| formula | space group | theory | volume of the unit cell (Z = 4) [Å³] |
|---|---|---|---|
| KLuSe<sub>3</sub>Zn | Cmcm | r²SCAN | 641.8 |